- TaZn2Sb (space group I-4m2, no. 119): MACE-MPA-0 (machine-learned potential) unit-cell volume (Z = 2) 135.4 Å³
- C6H4N2O5 (space group P2_12_12_1, no. 19): r2SCAN+rVV10 unit cell volume (68 atoms) 678.6 Å³
- Na2NpHfN4 (space group P2/m, no. 10): r2SCAN volume of the conventional unit cell 108.4 Å³, number of atoms in the cell 8, volume per atom 13.55 Å³
- Hf6FeSe2 (space group P-62m, no. 189): rVV10 unit-cell volume 173.4 Å³, number of atoms in the cell 9
- TiNb2Fe3C (space group I4_1/amd, no. 141): r2SCAN cell volume V (Z = 8) 742.6 Å³
- NaPt3Al (space group P6/mmm): r2SCAN unit-cell volume 171.0 Å³, number of formula units Z 2
- AgCuZnGeTe4 (space group I-4): r2SCAN conventional cell volume (Z = 2) 461.7 Å³
- AlSnAsO4 (space group P2_1/c, no. 14): r2SCAN+rVV10 conventional cell volume 445.2 Å³, number of atoms in the cell 28
- CoAg6 (space group R-3m, no. 166): PBEsol unit-cell volume (hexagonal axes, Z = 3) 334.9 Å³
- rubidium orthosilicate (Rb4SiO4) (space group I-4, no. 82): r2SCANh volume of the conventional unit cell 372.4 Å³, number of formula units Z 2
- Mg3Hg2S5 (space group I-4m2): r2SCAN+rVV10 conventional cell volume 473.0 Å³, number of formula units Z 2
- BaAg2Sn2 (space group I4/mmm, no. 139): r2SCAN+SOC volume of the unit cell (Z = 2) 269.9 Å³
- YTiNO2 (space group I2_12_12_1, no. 24): r2SCAN+D3(BJ)-ATM volume of the conventional unit cell (20 atoms) 228.0 Å³
- Cs3Bi5O9 (space group P31m): r2SCAN+rVV10 unit cell volume 491.1 Å³, number of formula units Z 1
- barium monosilicide (BaSi) (space group Cmcm, no. 63): PBE unit cell volume 252.2 Å³, number of formula units Z 4
- Ba2TiSnO6 (space group P4/mmm): SevenNet-0 (machine-learned potential) unit cell volume 138.9 Å³, number of formula units Z 1